monoclinic Pd7La3Sb4 (C2/m)
functional: r2SCAN
shear modulus: 34.4 GPa
elastic modulus: 93.1 GPa
lateral contraction ratio ν: 0.35
crystallographic density Dx: 9.11 g/cc
K: 105 GPa
A^U: 0.35